Computed values

crystal; space group; functional; result
tin selenide Sn2Se; #194; HSE06 hybrid DFT; "cell volume (6 atoms) 157.6 Å³; volume per atom 26.26 Å³"
intermetallic W2MoGa2; #127; PET-OMAD-S (machine-learned potential); conventional cell volume (10 atoms) 149.0 Å³
24R-SiC; #160; PET-OMat-S (machine-learned potential); cell volume (hexagonal axes, Z = 24) 503.2 Å³
lanthanum copper germanide LaCu2Ge2; #139; r2SCAN meta-GGA; unit cell volume (Z = 2) 180.8 Å³
BeCu2GeSe4; I-4; PBEsol0; "conventional cell volume (16 atoms) 315.7 Å³; volume per atom 19.73 Å³"
SnAu2BaTe2Se2; #5; B1WC; "unit-cell volume (Z = 2) 492.0 Å³; volume per atom 30.75 Å³"
gallium vanadium oxide GaV2O4; #141; r2SCAN meta-GGA; "unit cell volume 292.0 Å³; number of formula units Z 4"
Tb2GeSi; #38; r2SCAN meta-GGA; "unit-cell volume 178.6 Å³; number of formula units Z 2"
thallium silver niobium selenide Tl2AgNbSe4; #70; r2SCAN+rVV10; unit cell volume (64 atoms) 1856 Å³
intermetallic Cu3Al; #194; r2SCAN meta-GGA; "conventional cell volume 96.48 Å³; number of formula units Z 2"
intermetallic Co5Ga4Bi2; #12; r2SCAN meta-GGA; "cell volume (22 atoms) 350.5 Å³; volume per atom 15.93 Å³"
intermetallic NaMgBi; #62; GGA-PBE; unit cell volume (Z = 4) 344.6 Å³
copper platinum telluride CuPt2Te2; #166; r2SCAN meta-GGA; volume of the conventional unit cell (hexagonal axes, Z = 3) 298.5 Å³
graphane (CH); #164; r2SCAN meta-GGA; "cell volume V 27.12 Å³; number of formula units Z 2; volume per atom 6.780 Å³"
scandium tin telluride Sc8Sn2Te; #12; r2SCAN meta-GGA; "unit cell volume 521.2 Å³; number of atoms in the cell 22; volume per atom 23.69 Å³"
BAl3N2P2; #156; MACE-MPA-0 (machine-learned potential); "unit cell volume 116.2 Å³; number of atoms in the cell 8"